GGA-PBEsol run on Al₇N₂P₄As (R3m) finished: G_VRH = 41.84 GPa, Young's modulus E in the Hill approximation = 109.5 GPa, second-order elastic constant C11 = 144.8 GPa, second-order elastic constant C12 = 69.15 GPa, second-order elastic constant C13 = 56.71 GPa, second-order elastic constant C33 = 213.7 GPa
GGA-PBEsol run on AgCo₇ (P4/mmm) finished: G_VRH = 88.16 GPa, Young's modulus E in the Hill approximation = 231.9 GPa, second-order elastic constant C11 = 362.4 GPa, second-order elastic constant C12 = 92.70 GPa, second-order elastic constant C13 = 179.2 GPa, second-order elastic constant C33 = 259.3 GPa
GGA-PBEsol run on YbI₂ (Pnma) finished: G_VRH = 11.24 GPa, Young's modulus E in the Hill approximation = 28.57 GPa, Voigt-Reuss-Hill Poisson ratio ν_VRH = 0.271, polycrystalline P-wave velocity = 2.335 km s⁻¹, polycrystalline transverse sound velocity = 1.309 km s⁻¹, θ_D^el = 131.3 K
SevenNet-l3i5 (machine-learned potential) run on InAsS3Se (P1) finished: G_VRH = 7.76 GPa, Young's modulus E in the Hill approximation = 19.22 GPa, Voigt-Reuss-Hill Poisson ratio ν_VRH = 0.238, polycrystalline P-wave velocity = 2.539 km s⁻¹, polycrystalline transverse sound velocity = 1.489 km s⁻¹, θ_D^el = 160.3 K
PET-OMat-S (machine-learned potential) run on La₃Au₃Al₅Ga (Cm) finished: G_VRH = 39.94 GPa, Young's modulus E in the Hill approximation = 100.4 GPa, highest Γ-point phonon frequency of the simulation cell = 308.9 cm-1, alloy formation enthalpy from the R3̄m parent compounds LaAuGa₂ and LaAuAl₂ = 0.554 meV atom⁻¹, Voigt-Reuss-Hill Poisson ratio ν_VRH = 0.258, polycrystalline P-wave velocity = 4.061 km s⁻¹
SevenNet-l3i5 (machine-learned potential) run on Au₂Ag₂SnSb (I4mm) finished: G_VRH = 15.35 GPa, Young's modulus E in the Hill approximation = 43.56 GPa, second-order elastic constant C11 = 107.8 GPa, second-order elastic constant C12 = 84.54 GPa, second-order elastic constant C13 = 77.29 GPa, second-order elastic constant C33 = 112.3 GPa
PET-OMat-S (machine-learned potential) run on Zr₃Ni₂PdAl₃ (P6̄2m) finished: G_VRH = 44.11 GPa, Young's modulus E in the Hill approximation = 118.7 GPa, second-order elastic constant C11 = 189.4 GPa, second-order elastic constant C12 = 70.51 GPa, second-order elastic constant C13 = 121.6 GPa, second-order elastic constant C33 = 142.7 GPa
PET-OMat-S (machine-learned potential) run on Ni₂AuCuIn₈ (P422) finished: G_VRH = 13.79 GPa, Young's modulus E in the Hill approximation = 38.76 GPa, second-order elastic constant C11 = 96.24 GPa, second-order elastic constant C12 = 50.23 GPa, second-order elastic constant C13 = 55.95 GPa, second-order elastic constant C33 = 97.98 GPa
PET-OMat-S (machine-learned potential) run on Pd₃Ag₂Sn (Cmmm) finished: G_VRH = 41.01 GPa, Young's modulus E in the Hill approximation = 110.5 GPa, Voigt-Reuss-Hill Poisson ratio ν_VRH = 0.348, polycrystalline P-wave velocity = 4.057 km s⁻¹, polycrystalline transverse sound velocity = 1.961 km s⁻¹, θ_D^el = 255.4 K
EAM (force field) run on Pd₂PtNi₃ (R3̄m) finished: G_VRH = 49.81 GPa, Young's modulus E in the Hill approximation = 137.2 GPa, second-order elastic constant C11 = 269.7 GPa, second-order elastic constant C12 = 172.3 GPa, second-order elastic constant C13 = 132.8 GPa, second-order elastic constant C33 = 267.5 GPa
MACE-MPA-0 (machine-learned potential) run on Ni₅Cu₆ (C2/m) finished: G_VRH = 63.77 GPa, Young's modulus E in the Hill approximation = 168.1 GPa, Voigt-Reuss-Hill Poisson ratio ν_VRH = 0.318, polycrystalline P-wave velocity = 5.186 km s⁻¹, polycrystalline transverse sound velocity = 2.679 km s⁻¹, θ_D^el = 396.0 K
SevenNet-0 (machine-learned potential) run on Ta2CrMo2Fe (C2/m) finished: G_VRH = 46.23 GPa, Young's modulus E in the Hill approximation = 129.0 GPa, highest Γ-point phonon frequency of the simulation cell = 280.6 cm-1, alloy formation enthalpy from the R3̄m parent compounds Ta₂Cr₃Fe and Ta₂Mo₃Fe = 19.14 meV atom⁻¹, Voigt-Reuss-Hill Poisson ratio ν_VRH = 0.395, polycrystalline P-wave velocity = 4.712 km s⁻¹
MACE-MPA-0 (machine-learned potential) run on Nd₃SrN (Pm3̄m) finished: G_VRH = 24.46 GPa, Young's modulus E in the Hill approximation = 62.64 GPa, second-order elastic constant C11 = 66.88 GPa, second-order elastic constant C12 = 37.94 GPa, second-order elastic constant C44 = 34.76 GPa, Voigt-Reuss-Hill Poisson ratio ν_VRH = 0.281
rVV10 run on TiZrPtS6 (P3m1) finished: G_VRH = 27.52 GPa, Young's modulus E in the Hill approximation = 68.32 GPa, second-order elastic constant C11 = 144.2 GPa, second-order elastic constant C12 = 38.05 GPa, second-order elastic constant C13 = 16.61 GPa
MACE-MPA-0 (machine-learned potential) run on SrCaY₄Ag₄Au₂ (Imm2) finished: G_VRH = 24.58 GPa, Young's modulus E in the Hill approximation = 63.38 GPa, highest Γ-point phonon frequency of the simulation cell = 151.0 cm-1, alloy formation enthalpy from the I4mm parent compounds CaY₂Ag₂Au and SrY₂Ag₂Au = 2.251 meV atom⁻¹, Voigt-Reuss-Hill Poisson ratio ν_VRH = 0.289, polycrystalline P-wave velocity = 3.392 km s⁻¹
GGA-PBEsol run on MgBe₂F₆ (P3̄1m) finished: G_VRH = 64.76 GPa, Young's modulus E in the Hill approximation = 165.2 GPa, second-order elastic constant C11 = 233.4 GPa, second-order elastic constant C12 = 93.70 GPa, second-order elastic constant C13 = 67.29 GPa
PET-OMat-S (machine-learned potential) run on Ta₄SnC₂As (P6̄m2) finished: G_VRH = 98.75 GPa, Young's modulus E in the Hill approximation = 250.7 GPa, second-order elastic constant C11 = 292.1 GPa, second-order elastic constant C12 = 93.93 GPa, second-order elastic constant C13 = 135.8 GPa, second-order elastic constant C33 = 328.4 GPa
SevenNet-0 (machine-learned potential) run on PbCdTe₂ (C2/m) finished: G_VRH = 6.85 GPa, Young's modulus E in the Hill approximation = 19.35 GPa, Voigt-Reuss-Hill Poisson ratio ν_VRH = 0.413, polycrystalline P-wave velocity = 2.495 km s⁻¹, polycrystalline transverse sound velocity = 0.959 km s⁻¹, θ_D^el = 101.9 K
GGA-PBEsol run on RbAlGeBr₆ (P312) finished: G_VRH = 5.09 GPa, Young's modulus E in the Hill approximation = 13.65 GPa, second-order elastic constant C11 = 27.69 GPa, second-order elastic constant C12 = 16.60 GPa, second-order elastic constant C13 = 9.71 GPa
PET-OMat-S (machine-learned potential) run on Mn₂Co₂Pd₂GaAl (P4̄m2) finished: G_VRH = 60.25 GPa, Young's modulus E in the Hill approximation = 159.6 GPa, second-order elastic constant C11 = 261.5 GPa, second-order elastic constant C12 = 58.73 GPa, second-order elastic constant C13 = 133.2 GPa, second-order elastic constant C33 = 188.2 GPa
GGA-PBEsol run on BaLaO₂Cl (P4mm) finished: G_VRH = 13.06 GPa, Young's modulus E in the Hill approximation = 35.48 GPa, second-order elastic constant C11 = 83.65 GPa, second-order elastic constant C12 = 31.82 GPa, second-order elastic constant C13 = 30.81 GPa
PET-OMat-S (machine-learned potential) run on Ta₃RhCo₄Ir₄ (P2/m) finished: G_VRH = 159.1 GPa, Young's modulus E in the Hill approximation = 398.6 GPa, Voigt-Reuss-Hill Poisson ratio ν_VRH = 0.253, polycrystalline P-wave velocity = 5.394 km s⁻¹, polycrystalline transverse sound velocity = 3.102 km s⁻¹, θ_D^el = 427.4 K
MACE-MPA-0 (machine-learned potential) run on Ca₄ZnAl (P4/mmm) finished: G_VRH = 17.44 GPa, Young's modulus E in the Hill approximation = 42.05 GPa, second-order elastic constant C11 = 47.55 GPa, second-order elastic constant C12 = 8.85 GPa, second-order elastic constant C13 = 16.61 GPa, second-order elastic constant C33 = 35.20 GPa
MACE-MPA-0 (machine-learned potential) run on Sc₂Te (P6₃mc) finished: G_VRH = 24.64 GPa, Young's modulus E in the Hill approximation = 62.56 GPa, second-order elastic constant C11 = 71.11 GPa, second-order elastic constant C12 = 23.79 GPa, second-order elastic constant C13 = 34.58 GPa, second-order elastic constant C33 = 83.82 GPa
PET-MAD-S 1.6 (machine-learned potential) run on SrCuZn2Sn (Imm2) finished: G_VRH = 27.49 GPa, Young's modulus E in the Hill approximation = 70.78 GPa, Voigt-Reuss-Hill Poisson ratio ν_VRH = 0.287, polycrystalline P-wave velocity = 3.814 km s⁻¹, polycrystalline transverse sound velocity = 2.083 km s⁻¹, θ_D^el = 250.7 K
Stillinger-Weber (force field) run on Zn4SSe2Te (I-4) finished: G_VRH = 33.29 GPa, Young's modulus E in the Hill approximation = 87.12 GPa, second-order elastic constant C11 = 111.3 GPa, second-order elastic constant C12 = 59.86 GPa, second-order elastic constant C13 = 58.09 GPa, second-order elastic constant C33 = 108.2 GPa
PET-OMat-S (machine-learned potential) run on TaWV₂P₄ (Fmm2) finished: G_VRH = 128.4 GPa, Young's modulus E in the Hill approximation = 313.4 GPa, Voigt-Reuss-Hill Poisson ratio ν_VRH = 0.220, polycrystalline P-wave velocity = 6.456 km s⁻¹, polycrystalline transverse sound velocity = 3.868 km s⁻¹, θ_D^el = 525.2 K
PET-OMat-S (machine-learned potential) run on Na₂ZnGeTe₄ (I4̄) finished: G_VRH = 6.99 GPa, Young's modulus E in the Hill approximation = 18.79 GPa, second-order elastic constant C11 = 43.12 GPa, second-order elastic constant C12 = 15.06 GPa, second-order elastic constant C13 = 17.88 GPa, second-order elastic constant C33 = 17.40 GPa
PET-OMAD-S (machine-learned potential) run on Cs₂SCl₆ (Fm3̄m) finished: G_VRH = 10.73 GPa, Young's modulus E in the Hill approximation = 24.96 GPa, second-order elastic constant C11 = 24.07 GPa, second-order elastic constant C12 = 6.49 GPa, second-order elastic constant C44 = 12.26 GPa, Voigt-Reuss-Hill Poisson ratio ν_VRH = 0.163
PET-MAD-S 1.6+D3(BJ) (machine-learned potential) run on SrBaNBr (R3̄m) finished: G_VRH = 27.31 GPa, Young's modulus E in the Hill approximation = 68.07 GPa, second-order elastic constant C11 = 78.28 GPa, second-order elastic constant C12 = 26.15 GPa, second-order elastic constant C13 = 26.63 GPa, second-order elastic constant C33 = 87.98 GPa
SevenNet-l3i5 (machine-learned potential) run on Ge₅SSe₃Te (R3m) (remark: doubtful: it relaxed to a cell whose proportions differ from the given one's by over 8%) finished: G_VRH = 12.47 GPa, Young's modulus E in the Hill approximation = 32.70 GPa, second-order elastic constant C11 = 73.99 GPa, second-order elastic constant C12 = 28.61 GPa, second-order elastic constant C13 = 21.13 GPa, second-order elastic constant C33 = 23.05 GPa
GGA-PBEsol run on Na₆Al₂As₃P (Cm) finished: G_VRH = 13.82 GPa, Young's modulus E in the Hill approximation = 34.88 GPa, highest Γ-point phonon frequency of the simulation cell = 380.1 cm-1, alloy formation enthalpy from the Ibam parent compounds Na₃AlAs₂ and Na₃AlP₂ = 0.768 meV atom⁻¹, Voigt-Reuss-Hill Poisson ratio ν_VRH = 0.262, polycrystalline P-wave velocity = 4.030 km s⁻¹